Simulation summary

r²SCAN+D3(BJ) predicts that PtTiSe2Te2 (Pm) has a unit-cell volume (Z = 1) of 145.6 Å³.
r2SCAN gives AgLiK2F6 (Fm-3m) a unit-cell volume (Z = 4) of 544.0 Å³.
r2SCAN predicts that VCr5Mo (P21/m) has a unit-cell volume of 170.4 Å³ and a number of atoms in the cell of 14.
r2SCAN gives GaSc3N4 (Pm-3m) a unit-cell volume of 88.66 Å³, a number of formula units Z of 1 and a volume per atom of 11.08 Å³.